{"compound": "Cu2 In1 Pt1", "space_group": "I-4m2, No. 119", "method": "DFT-LDA", "atomic volume [Å³ per atom]": 14}
{"compound": "Fe3 Ni1", "space_group": "Cmmm, No. 65", "method": "DFT (PBEsol)", "atomic volume [Å³ per atom]": 11}
{"compound": "YMoO4", "space_group": "C2/c", "method": "HSE03", "atomic volume [Å³ per atom]": 12}
{"compound": "Ba2 N2 Te1", "space_group": "C2/c, No. 15", "method": "r²SCAN+rVV10", "atomic volume [Å³ per atom]": 28}
{"compound": "Bi2 O8 Os1 Sr1", "space_group": "Cmmm, No. 65", "method": "r2SCAN meta-GGA", "atomic volume [Å³ per atom]": 16}
{"compound": "Cd2SnSiAs4", "space_group": "I-42m", "system": "+2.4% uniaxial strain along [100]", "method": "MACE-MPA-0 (machine-learned potential)", "atomic volume [Å³ per atom]": 27}
{"compound": "Al1 N1 Zr2", "space_group": "R-3m, No. 166", "method": "r2SCAN meta-GGA", "atomic volume [Å³ per atom]": 16}
{"compound": "Cr1 Mo1 N4 Y1", "space_group": "P4122, No. 91", "method": "r2SCAN meta-GGA", "atomic volume [Å³ per atom]": 12}
{"compound": "In1 N4 Sr8", "space_group": "R-3m, No. 166", "method": "r2SCAN meta-GGA", "atomic volume [Å³ per atom]": 31}
{"compound": "gadolinium ruthenate (Gd2Ru2O7)", "space_group": "Fd-3m, No. 227", "method": "r2SCAN meta-GGA", "atomic volume [Å³ per atom]": 12}
{"compound": "CrSi2-type HfSn2", "method": "r2SCAN meta-GGA", "atomic volume [Å³ per atom]": 22}
{"compound": "In3GaAl2N6", "space_group": "P3m1", "system": "-2.4% biaxial strain in the (0001) plane", "method": "AM05", "atomic volume [Å³ per atom]": 13}
{"compound": "Mo1 O6 Sr2 Yb1", "space_group": "P21/c, No. 14", "method": "r²SCAN+U", "atomic volume [Å³ per atom]": 14}
{"compound": "Ta2 Te8 V1 W1", "space_group": "P3m1, No. 156", "system": "+1.6% (0001) biaxial strain", "method": "r²SCAN+rVV10", "atomic volume [Å³ per atom]": 27}
{"compound": "Bi4 La1 Th3", "space_group": "Cmmm, No. 65", "method": "r2SCAN meta-GGA", "atomic volume [Å³ per atom]": 35}
{"compound": "caesium tin bromide (CsSnBr3)", "space_group": "I4/mcm, No. 140", "method": "HSE06 hybrid DFT", "atomic volume [Å³ per atom]": 40}
{"compound": "Cd1 In1 Sc2", "space_group": "C2/m, No. 12", "method": "HSE06 hybrid DFT", "atomic volume [Å³ per atom]": 22}
{"compound": "Co1 Ge1 Ir1 Sc1", "space_group": "F-43m, No. 216", "system": "20 GPa", "method": "PET-OMat-S (machine-learned potential)", "atomic volume [Å³ per atom]": 13}
{"compound": "P2 Pb2 Te5", "space_group": "P-3m1, No. 164", "method": "DFT-LDA", "atomic volume [Å³ per atom]": 27}
{"compound": "Pd1 Se4 Sn1", "space_group": "C2/m, No. 12", "system": "starting from the P-1 structure", "method": "DFT-LDA", "atomic volume [Å³ per atom]": 22}
{"compound": "As2 Nd1 Pd2", "space_group": "I4/mmm, No. 139", "method": "r2SCAN meta-GGA", "atomic volume [Å³ per atom]": 19}
{"compound": "As1 Bi1 Ge2 P2 Sn2 Zn2", "space_group": "P1, No. 1", "system": "(1,1) superlattice", "method": "r2SCAN meta-GGA", "atomic volume [Å³ per atom]": 23}
{"compound": "Co4 Pd1 Pt3", "space_group": "I4/mmm, No. 139", "method": "HSE06 hybrid DFT", "remark": "doubtful: it relaxed to a cell whose proportions differ from the given one's by over 8%", "atomic volume [Å³ per atom]": 14}
{"compound": "Fe1 Ni2 S3", "space_group": "Pmmn, No. 59", "method": "r2SCAN meta-GGA", "atomic volume [Å³ per atom]": 17}
{"compound": "Fr3C8", "space_group": "R-3m", "method": "r²SCAN+rVV10", "atomic volume [Å³ per atom]": 30}
{"compound": "Zn7S2Se3Te2", "space_group": "R3m", "method": "r2SCAN meta-GGA", "atomic volume [Å³ per atom]": 23}
{"compound": "Al1 Ge2 Ni1", "space_group": "Pnma, No. 62", "method": "r2SCAN meta-GGA", "atomic volume [Å³ per atom]": 16}
{"compound": "P3 Ta1", "space_group": "Imm2, No. 44", "method": "r2SCAN meta-GGA", "atomic volume [Å³ per atom]": 16}
{"compound": "half-Heusler ScNiSb", "method": "PET-OMat-S (machine-learned potential)", "atomic volume [Å³ per atom]": 19}
{"compound": "Sn2 Sr5", "space_group": "Ibam, No. 72", "method": "r2SCAN meta-GGA", "atomic volume [Å³ per atom]": 39}
{"compound": "lithium dimolybdate (Li2Mo2O7)", "space_group": "P-1, No. 2", "method": "r²SCAN+U+rVV10", "atomic volume [Å³ per atom]": 12}
{"compound": "LiAgVF6", "space_group": "P312", "method": "DFT (PBEsol)", "atomic volume [Å³ per atom]": 12}